First-principles data

Calculations on rhombohedral Sr2SSe (R3m) with DFT (PBEsol) yield a unit cell volume (hexagonal axes) of 339.7 Å³ and a number of formula units Z of 3.
With r²SCAN+SOC, we obtain for tetragonal SrYCd4 (I-4m2) a volume of the unit cell of 338.6 Å³, a number of atoms in the cell of 12 and a volume per atom of 28.22 Å³.
Calculations on tetragonal VW3 (I4/mmm) with SevenNet-0 (machine-learned potential) yield a volume of the unit cell (8 atoms) of 124.2 Å³.
With r2SCAN meta-GGA, we obtain for orthorhombic CaCd2 (Imma) a cell volume (Z = 4) of 313.2 Å³.
Calculations on La3AuAl3Si2 (P-62m) with DFT (PBEsol) yield a cell volume (Z = 1) of 197.3 Å³.
With r2SCAN meta-GGA, we obtain for BaAu5 (P6/mmm) a cell volume V (Z = 1) of 133.7 Å³.
With PET-MAD-S 1.6 (machine-learned potential), we obtain for tetragonal VIr3Al2 (P4/mmm) a unit cell volume of 81.73 Å³, a number of atoms in the cell of 6 and a volume per atom of 13.62 Å³.
With r²SCAN+rVV10, we obtain for ZnSc2O4 (Fd-3m) a unit cell volume (56 atoms) of 659.7 Å³.
With LAK, we obtain for tetragonal TiMoIr3Co3 (P-4m2) a cell volume of 106.6 Å³ and a number of atoms in the cell of 8.
With GFN1-xTB (tight binding), we obtain for Ga3AlPAs3 (Amm2) a unit cell volume (16 atoms) of 368.2 Å³.
Calculations on monoclinic ScInGa2Al4P8 (Pm) with GFN1-xTB (tight binding) yield a cell volume (Z = 1) of 352.4 Å³ and a volume per atom of 22.03 Å³.
Calculations on orthorhombic YbPb2 (Cmmm) with r2SCAN meta-GGA yield a unit cell volume of 344.0 Å³ and a number of formula units Z of 4.
Calculations on hexagonal HfZr2TaAl3 (P-6m2) with r2SCAN meta-GGA yield a conventional cell volume (Z = 1) of 130.0 Å³.
Calculations on orthorhombic K2PtAs2 (Cmmm) with r²SCAN+rVV10 yield a unit cell volume of 270.4 Å³, a number of atoms in the cell of 10 and a volume per atom of 27.04 Å³.
With r²SCAN+U, we obtain for monoclinic Mn2SnF6 (C2/m) a unit cell volume (18 atoms) of 284.2 Å³.
With r2SCAN meta-GGA, we obtain for triclinic Bi6FeNb3O18 (P1) a unit cell volume (28 atoms) of 383.3 Å³ and a volume per atom of 13.69 Å³.
Calculations on Ga2AlSb3 (C2221) with PET-OMat-S (machine-learned potential) yield a conventional cell volume (24 atoms) of 722.4 Å³.
Calculations on KNaRhO3 (C2/m) with r2SCAN meta-GGA yield a cell volume of 299.5 Å³ and a number of formula units Z of 4.
Calculations on trigonal Hf3S4Te2 (P3m1) with rev-vdW-DF2 yield a unit-cell volume of 220.5 Å³ and a number of formula units Z of 1.
With rigid-ion Morse (force field), we obtain for monoclinic Ti3SnO8 (C2/m) a volume of the conventional unit cell of 259.8 Å³ and a number of atoms in the cell of 24.
Calculations on hexagonal Si2Te3 (silicon sesquitelluride) (P6_122) with rev-vdW-DF2 yield a unit cell volume (30 atoms) of 972.3 Å³.
With optPBE-vdW, we obtain for Ca3Mg2Cu2P4 (P-3m1) a volume of the unit cell (Z = 1) of 220.7 Å³.
With PET-MAD-S 1.6 (machine-learned potential), we obtain for tetragonal Hf3TiC4 (P4/mmm) a volume of the unit cell of 95.92 Å³ and a number of atoms in the cell of 8.
With SevenNet-0 (machine-learned potential), we obtain for trigonal In6SbAs2P3 (P31m) a unit cell volume of 347.3 Å³ and a number of atoms in the cell of 12.
With r2SCAN meta-GGA, we obtain for orthorhombic Cd2LaNi (Cmcm) a unit cell volume of 346.0 Å³ and a number of formula units Z of 4.
Calculations on tetragonal MgZnSe2 (P-4m2) with PET-OMAD-S (machine-learned potential) yield a conventional cell volume (4 atoms) of 96.90 Å³ and a volume per atom of 24.23 Å³.
With rVV10, we obtain for Sn2Pt2S3Se5 (Pm) a unit cell volume of 282.8 Å³ and a number of formula units Z of 1.
With DFT (PBE), we obtain for hexagonal Cs (caesium) (P6_3/mmc) a conventional cell volume of 234.8 Å³ and a number of atoms in the cell of 2.
With rev-vdW-DF2, we obtain for trigonal GeZrCSn (P3m1) a unit cell volume of 162.7 Å³ and a number of atoms in the cell of 8.
Calculations on monoclinic Ca7PbSn4Se16 (C2/m) with HSEsol yield a conventional cell volume (56 atoms) of 1590 Å³.
Calculations on monoclinic Cd3Hg3Se2Te2S2 (Cm) with PET-OMAD-S (machine-learned potential) yield a volume of the conventional unit cell (24 atoms) of 697.7 Å³.
With r2SCAN meta-GGA, we obtain for tetragonal MgHfIn2 (P4/mmm) a volume of the conventional unit cell (4 atoms) of 84.24 Å³.